With r²SCAN, we obtain for Li6BaZn2 (space group R-3m) a unit cell volume (hexagonal axes, Z = 3) of 621.3 Å³ and a volume per atom of 23.01 Å³. Calculations on Cr2W8N11 (space group Cmmm) with r²SCAN yield a unit cell volume (42 atoms) of 473.3 Å³. Calculations on ZnSb2 (space group P-3m1) with PET-OMat-S (machine-learned potential) yield a unit cell volume of 75.35 Å³ and a number of formula units Z of 1. Calculations on CTe2 (space group Pbcn) with r²SCAN+D3(BJ) yield a unit cell volume (12 atoms) of 419.3 Å³ and a volume per atom of 34.94 Å³. With r²SCAN, we obtain for ordered CdS0.5Se0.5 (space group Cm) a unit cell volume (16 atoms) of 433.2 Å³. With MACE-MPA-0 (machine-learned potential), we obtain for Hf2CrN (space group P6_3/mmc) (remark: not the ground state) a unit cell volume (8 atoms) of 120.9 Å³. With SevenNet-0 (machine-learned potential), we obtain for Fe6Co6NiPt (space group Amm2) a unit cell volume (28 atoms) of 321.8 Å³. Calculations on Sn3S2Se2Te2 (space group P3m1) with rVV10 yield a unit cell volume (Z = 1) of 250.3 Å³ and a volume per atom of 27.81 Å³.